crystal; space group; case; functional; remark; result
monoclinic VIrCaO6; C2/c; -; r2SCAN meta-GGA; -; "energy above the convex hull 123 meV/atom; cohesive energy per atom 5.47 eV atom⁻¹; calculated density 5.68 g/cc; formation energy per atom including spin-orbit coupling -2.046 eV atom⁻¹"
monoclinic ZnY4SeS2; P2/m; -; r2SCAN meta-GGA; -; "plasma frequency 2.88 eV; √⟨v_F²⟩ 4.54 ×10⁵ m/s; λ × ρ0 28.3 ×10⁻¹⁶ Ω m²; smallest intraband plasma frequency 2.59 eV; maximum plasma energy ħω_p 3.32 eV; electrical resistivity times electron mean free path (ρ·λ) for transport along the best axis 23.1 ×10⁻¹⁶ Ω m²"
Zr6GaSn2; P-62m; -; r2SCAN meta-GGA; -; D(EF) 0.69 per eV per atom
monoclinic Pt2ZrSe6; C2/m; -; rev-vdW-DF2; -; computed lowest direct band-gap energy E_dir 0.474 eV
orthorhombic Zn10PdNi; Imm2; -; DFT-LDA; doubtful: it includes the strain energy of another functional's geometry; E_mix (ref. PdZn5 and NiZn5, both P-62m) 1.761 meV/atom
orthorhombic HfAg2Rb2S4; C222; -; r2SCAN meta-GGA; -; wavenumber of the lowest-lying optical phonon at the Brillouin zone centre (negative if imaginary) 25.18 cm-1
tetragonal Ta4CuNa3O12; P42/nmc; (110) slab; r2SCAN meta-GGA; -; γ_surf 1.3 J/m^2
tetragonal PdMn2Hf3; P4/mmm; -; PBEsol+DMFT; -; "largest screened d-shell local moment in the paramagnetic phase 0.261 μ_B; instantaneous d-shell moment (maximum over sites) 1.793 μ_B; mass enhancement m*/m 1.260"
tetragonal Ga2CuAsSe2; I-4m2; (001) slab; r2SCAN meta-GGA; may be polar; γ_surf 1.1 J/m^2
cubic Tc8Ba7O24; Pm-3m; -; r2SCAN meta-GGA; -; "modulus of rigidity 96 GPa; tensile modulus 246 GPa"
monoclinic ScCsGeSe3; P21/m; -; r²SCAN+rVV10; -; "electron effective mass mn* (density of states) 0.93 m_0; effective density of states in the conduction band at room temperature 2.2e+19 cm^-3; energy of the next conduction band above the lowest one 0.27 eV; hole mass 1.0 m_0; hole density-of-states effective mass 2.4 m_0; 300 K effective density of valence-band states NV 9.2e+19 cm^-3"
ZnCu2SiS4; Pmn21; -; SevenNet-l3i5 (machine-learned potential); -; wavenumber of the lowest-lying optical phonon at the Brillouin zone centre (negative if imaginary) 60.56 cm-1